crystal  symmetry  functional  remark  mixing energy relative to Rb₂NaInF₆ and K₂NaInF₆ in the Fm3̄m structure [meV/atom]
F₆InKNaRb  F4̄3m  r2SCAN+D3(BJ)  doubtful: the cell and its end members may not have kept one structure  1.000